First-principles data

Compound	System	Functional	Remark	Result
bixbyite yttrium sesquioxide	interstitial titanium diffusion, +4 charge state	RPA+ on r2SCAN's orbitals	r2SCAN's barrier changed by -0.51 eV from the smaller supercell to the larger, so it may not be converged in the cell's size; this method missed its lab check	energy barrier for migration in three dimensions 1.86 eV
zinc-blende boron monoarsenide	indium–vacancy pair moving on the boron sublattice, -3 charge state	HSE06	The r2SCAN search in 216 sites also met a path whose top is at only about 3.4 eV	3D migration energy barrier Em 4.03 eV; highest saddle-point energy for solute jumps 1.42 eV
zinc monoxide	interstitial beryllium diffusion, +2 charge state	r²SCAN	-	ΔEm for migration in the (0 0 1) plane 0.73 eV; upper bound for the barrier height of long-range 3-D migration 0.96 eV
corundum aluminum(III) oxide	interstitial manganese diffusion, +3 charge state, unpaired electrons: 2	HSE06	If the spin changes on the way, to 4 unpaired electrons, the barrier in r2SCAN could be as low as 2.45 eV; In HSE06 the form with 4 unpaired electrons is 0.11 eV lower, and its own barrier is 2.27 eV; this method missed its lab check	energy barrier for migration in three dimensions 3.63 eV